| formula | space group | case | method | remark | hole effective mass (harmonic mean over directions) [m0] | expt. |
|---|---|---|---|---|---|---|
| Ba4Sb2S | I4/mmm | - | r2SCAN+SOC | - | 0.479 | - |
| MoSe2 | P-6m2 | at 0.5 GPa | GFN1-xTB (tight binding) | doubtful: it relaxed to a cell whose proportions differ from the given one's by over 8% | 1.900 | MoSe2 (phase not stated): hole mass = 0.67 m_e (monolayer, spin-resolved, lighter of two spin-split valence bands) |
| CdHg2Zn2Se5 | R3m | R3m-ordered, unlike-pair fraction 12% | r2SCAN | doubtful: the gap is so narrow that the bands may be inverted | 0.125 | - |
| SrLaPS | R3m | - | r2SCAN | - | 0.738 | - |